Simulation summary

- magnesium scandium selenide (space group No. 166): DFT (LDA) unit cell volume (hexagonal axes) 545.2 Å³, number of atoms in the cell 21
- Ga3AlP4 (space group P3m1): GFN1-xTB (tight binding) conventional cell volume 177.8 Å³, number of formula units Z 1
- SrPb2F6 (space group P-3m1): DFT-r2SCAN unit cell volume (Z = 1) 152.4 Å³
- Zn2Sn2P3Sb (space group No. 5): DFT-HSE06 cell volume 396.2 Å³, number of formula units Z 2
- PbGe2Si7 (space group No. 160): DFT-PBE unit cell volume (hexagonal axes) 685.7 Å³, number of formula units Z 3
- chalcopyrite lithium indium ditelluride: DFT-r2SCAN cell volume 534.1 Å³, number of formula units Z 4
- tetradymite-type Hf2PTe2 (space group No. 166): DFT-r2SCAN cell volume (hexagonal axes, Z = 3) 385.1 Å³
- K4Na2PBi (space group No. 38): DFT-r2SCAN cell volume 556.9 Å³, number of formula units Z 2, volume per atom 34.81 Å³
- In4Si3GeO14 (space group No. 166): r2SCAN+D3(BJ)-ATM unit-cell volume (hexagonal axes) 642.2 Å³, number of atoms in the cell 66
- TiNbSe4 (space group P-4m2): MACE-MPA-0 (machine-learned potential) cell volume V (6 atoms) 128.6 Å³
- KTlCl4 (space group No. 88): PET-OMAD-S (machine-learned potential) unit cell volume (Z = 4) 724.1 Å³
- HgVO3 (space group No. 2): rVV10 volume of the unit cell (10 atoms) 148.6 Å³
- Sc2AlInN4 (space group No. 25): DFT (LDA) unit cell volume 84.87 Å³, number of atoms in the cell 8
- A15 Cr3Ge: mBEEF volume of the conventional unit cell 91.23 Å³, number of atoms in the cell 8, volume per atom 11.40 Å³
- Hf2Cu (space group No. 227): RPBE conventional cell volume 515.2 Å³, number of formula units Z 8
- Cd2C3 (space group No. 12): DFT-r2SCAN unit cell volume (10 atoms) 151.2 Å³